DFT results

Compound, Symmetry, Method, Remark, Result
Nd₂NiGa₁₂, #125, PBE, -, cell volume V 572.1 Å³; number of formula units Z 2; volume per atom 19.07 Å³
La₂LuTaO₇, #65, PBE, -, volume of the conventional unit cell (Z = 2) 323.7 Å³
MgGeN₂, #14, HSE06, -, unit cell volume (16 atoms) 196.6 Å³
YPd₆Sb, #123, PET-MAD-S 1.6 (machine-learned potential), -, unit cell volume (8 atoms) 133.7 Å³
C₃H₃BrO₂, #36, PBEsol+D4, -, unit cell volume 417.4 Å³; number of atoms in the cell 36
Li₄(BH₄)Cl₃, #9, r2SCAN, -, conventional cell volume 684.5 Å³; number of atoms in the cell 48
Si2Se3O, C2, PBEsol, -, cell volume (Z = 2) 277.4 Å³; volume per atom 23.12 Å³
ScAg₂, #139, PBE, -, unit-cell volume (Z = 2) 114.2 Å³; volume per atom 19.03 Å³
BaHfOS₂, #123, r2SCAN, -, unit cell volume 106.8 Å³; number of formula units Z 1
Al₄P₂S₃, #187, PBE, -, conventional cell volume 171.7 Å³; number of formula units Z 1
Y3Au2Ag3, P-62m, PET-OMat-S (machine-learned potential), -, volume of the conventional unit cell (8 atoms) 184.2 Å³
TiHg, P4/nmm, r2SCAN, -, conventional cell volume (4 atoms) 76.01 Å³
Zn₂GeSe₄, #82, r2SCAN, -, unit cell volume (14 atoms) 334.7 Å³
LaAu5, P6/mmm, r2SCAN, -, cell volume 126.6 Å³; number of formula units Z 1
LaSb₂O₄I, #123, r2SCAN, -, conventional cell volume (Z = 1) 147.1 Å³
CeTiGe, P4/nmm, r2SCAN, doubtful, conventional cell volume 136.4 Å³; number of atoms in the cell 6; volume per atom 22.74 Å³
MoNb₂C, #63, SG4, -, volume of the unit cell 219.5 Å³; number of formula units Z 4
WMoSi4, C2/m, PET-OMAD-S (machine-learned potential), -, conventional cell volume (12 atoms) 159.9 Å³
Ru3O8, Pmma, r2SCAN, -, cell volume V (Z = 4) 524.0 Å³; volume per atom 11.91 Å³
C₂H₈BrN, #12, rVV10, -, unit-cell volume 471.8 Å³; number of formula units Z 4
CdZnO2, R-3m, AM05, -, unit cell volume (hexagonal axes) 136.2 Å³; number of formula units Z 3; volume per atom 11.35 Å³
HfSn₅C₆, #157, PBE, -, unit-cell volume (Z = 1) 197.2 Å³
CeBr₃, #176, MACE-MPA-0 (machine-learned potential), -, volume of the conventional unit cell 252.6 Å³; number of formula units Z 2
CsPrHgSe3, Cmcm, r2SCAN+rVV10, -, conventional cell volume (Z = 4) 782.2 Å³